DFT results

Formula, Symmetry, Case, Theory, Result
NbWSSe3, "P3m1, trigonal", -0.8% (0001) biaxial strain, rVV10, "density of states within about 0.2 eV of the Fermi level 0.556 states/eV per atom; energy relative to the unstrained cell 1.816 meV/atom; mean in-plane stress, positive in tension -1.647 GPa"
La3PtSb, "Pnma, orthorhombic", -, r2SCAN+rVV10, energy of formation -1.12 eV/atom
Y3ThN4, "Cmmm, orthorhombic", (201) slab, r²SCAN, surface energy 1.09 J/m2
LuPt3Be2, "P6/mmm, hexagonal", -, r²SCAN, shear modulus 104 GPa; Young's modulus 263 GPa
CuCdF4, "I4/mcm, tetragonal", "(100) slab, top layer 2 F, then CuCd, from the bulk band edges", HSE06, surface electron affinity 4.59 eV
Ag2TeSe2S, "Cc, monoclinic", electrons, HSE06+SOC, Seebeck coefficient at 300 K (doping 1e+18 per cm³) -478 μV/K; Seebeck coefficient at 300 K (doping 1e+19 per cm³) -291 μV/K; Seebeck coefficient at 300 K (doping 1e+20 per cm³) -145 μV/K; Seebeck coefficient at 300 K (doping 1e+21 per cm³) -51 μV/K
VFeNiRu, Pmmm, -, r²SCAN, magnetisation 0.58 T; spin polarisation at Fermi level -51 %
TaNi4Ir, "F-43m, cubic", -, r²SCAN, states at the Fermi level per eV per atom of its element (Ta 5d) 0.49; states at the Fermi level per eV per atom of its element (Ni 3d) 0.54; states at the Fermi level per eV per atom of its element (Ir 5d) 0.73
La6Sn2AsSe3, C2/m, -, r2SCAN+rVV10, interband ε2 (3 eV) 8.0; interband ε2 (5 eV) 7.2
MgCoGaO4, P4122, at 600 K, r2SCAN+U, lattice thermal conductivity 22 W/(m K); isotopically pure lattice thermal conductivity 22 W/(m K); lattice thermal conductivity in 100 nm grains 12 W/(m K); lattice thermal diffusivity 5.5 mm²/s; isochoric heat capacity 3.89 MJ/(m³ K); heat capacity weighted anharmonic linewidth percent of frequency 1.0
BaCa2LaRu, P4/mmm, -, r²SCAN, shear modulus 16.1 GPa; Young's modulus 40.8 GPa; Poisson ratio 0.26; density 4.07 g/cm³; hydrostatic bulk modulus 27.3 GPa; universal anisotropy index 0.89
VMoGe4, "C2/m, monoclinic", -, WC, density of states within about 0.2 eV of the Fermi level 0.407 states/eV per atom